Calculated properties

With r2SCAN+SOC, we obtain for tetragonal Ru2Si3 [P-4c2] (remark: The undoped crystal's own electrons and holes change the coefficient by 10 μV/K or more up to 10¹⁸ per cm³ at 600 K and up to 10¹⁹ at 900 K, and the second set's often at heavier doping and lower temperature too. Those values hang on the gap, and on giving electrons and holes the same relaxation time. HSE06 gives these bands a gap of 0.87 eV) a undoped Seebeck coefficient with scattering by density of states (300 K) of 838 μV/K, a undoped Seebeck coefficient with scattering by density of states (600 K) of 439 μV/K and a undoped Seebeck coefficient with scattering by density of states (900 K) of 288 μV/K. Calculations on YBO2Te [Cmc21] with DFT (r2SCAN) yield an elastic constant (C11) of 113 GPa, an elastic constant (C12) of 13.0 GPa, an elastic constant (C13) of 13.8 GPa, an elastic constant (C22) of 54.8 GPa, an elastic constant (C23) of 22.2 GPa and an elastic constant (C33) of 173 GPa. With DFT (r2SCAN), we obtain for Ce4Pa3UN8 [R-3m] a net magnetic moment of 0.05 μB/atom. With DFT (r2SCAN), we obtain for Ca2Pd3InGe4 [P-4m2] a quadrupole coupling size (In) of 67.9 MHz and a highest NQR line (In) of 11.3 MHz. Calculations on BaSiN2 [Cmce] with DFT (r2SCAN) yield an electron Frohlich coupling of 2.24, an electron polaron binding of 119 meV, an electron polaron mass of 1.4 m_e, a hole Frohlich coupling of 2.39, a hole polaron binding of 125 meV and a hole polaron mass of 1.5 m_e. Calculations on 4H-gallium nitride [P6_3mc] with DFT (r2SCAN) yield a lattice thermal conductivity in its best direction at 300 K by the Boltzmann equation in r2SCAN of 183.60 W/(m K). Calculations on the Pm-3m AuZn (110)/P-3m1 HfS2 (0001) interface with r2SCAN+rVV10 yield a shortest distance across of 2.46 Å and an interface dipole of -0.30 eV. With DFT (PBEsol), we obtain for RbAmO2F2 [R-3m] (+1.5% equibiaxial strain in (11-20)) a largest spin moment on one atom of 3.402 μB, an energy relative to the unstrained cell of 1.692 meV/atom and a mean in-plane stress, positive in tension of 1.039 GPa. With hybrid DFT (HSE06), we obtain for a substitutional fluorine impurity at the oxygen site in SrTiSiO5 [C2/c] (4e site (0, 0.06, 0.25)) (remark: further charges may be stable) a transition level above valence band (+1/0) of 3.97 eV and a transition level below conduction band (+1/0) of 0.55 eV. Calculations on CaPdAs2 [Cmcm] with DFT (r2SCAN) yield an absorption of a small sphere in water (400 to 700 nm) of 12 μm²/μm³ and an absorption of a small sphere in water (700 to 1350 nm) of 4.9 μm²/μm³. Calculations on Sn2SeS [Pmc2_1] with r2SCAN+rVV10 yield an exfoliation energy of 32.1 meV/Å², an exfoliation energy of 147 meV/atom and a layer step in vacuum level of 0.01 eV. With r2SCAN+U+rVV10, we obtain for FeTaO4 [P2/c] a density of 7.67 g/cm³ and an energy above competing phases of -22 meV/atom.